First-principles data

compound & space group & functional & result \\
\hline
Nb3Si2 & P4/mbm, #127 & GGA-PBEsol & unit-cell volume 155.9 Å³; number of atoms in the cell 10 \\
zinc blende gallium arsenide & F-43m, #216 & GGA-PBE & unit-cell volume (Z = 4) 192.0 Å³ \\
RuPd5 & C2/m & r2SCAN-L & unit-cell volume 179.5 Å³; number of formula units Z 2; volume per atom 14.96 Å³ \\
Ag6SbAsO8 & P23, #195 & MACE-MPA-0 (machine-learned potential) & unit-cell volume (Z = 1) 250.8 Å³ \\
MgZnO2 & P4/mmm, #123 & PW91 & unit-cell volume 39.76 Å³; number of formula units Z 1 \\
Hf3Si4C7 & R3m & r2SCAN meta-GGA & unit-cell volume (hexagonal axes) 531.3 Å³; number of formula units Z 3; volume per atom 12.65 Å³ \\
K4Zr3Se6 & R-3m, #166 & r2SCAN+rVV10 & unit-cell volume (hexagonal axes) 1069 Å³; number of atoms in the cell 39; volume per atom 27.41 Å³ \\
Ag2Mo2O5(SeO3)2 & C2/c, #15 & r2SCAN meta-GGA & unit-cell volume (Z = 4) 930.2 Å³ \\
ScAl2Sb3 & P-6m2, #187 & GGA-PBE & unit-cell volume 146.3 Å³; number of atoms in the cell 6 \\
InGaTe2 & P-6m2, #187 & PBE+D3(BJ) & unit-cell volume 260.0 Å³; number of formula units Z 2 \\
AgScV2O7 & P21/c & HSE06 hybrid DFT & unit-cell volume 670.6 Å³; number of atoms in the cell 44 \\
BaSr3Mn2Ti2O12 & Pmmm, #47 & r2SCAN meta-GGA & unit-cell volume (20 atoms) 232.2 Å³ \\
Al4AsP3 & P-43m, #215 & GFN1-xTB (tight binding) & unit-cell volume 171.3 Å³; number of atoms in the cell 8 \\
ottemannite Sn2S3 & Pnma & r2SCAN+rVV10 & unit-cell volume 475.0 Å³; number of atoms in the cell 20 \\
Sc2WN4 & Fd-3m & r2SCAN meta-GGA & unit-cell volume 681.5 Å³; number of formula units Z 8 \\
CaBe13 & Fm-3c & r2SCAN meta-GGA & unit-cell volume (Z = 8) 1077 Å³ \\